Formula & Symmetry & Theory & Result \\
\hline
BaScCu$_{2}$Si$_{2}$ & P-3m1 & r2SCAN & volume 20.0 Å³/atom \\
Sc3ZrS4 & P2/c & r2SCAN & resistivity times mean free path along worst axis 17.2 ×10⁻¹⁶ Ω m² \\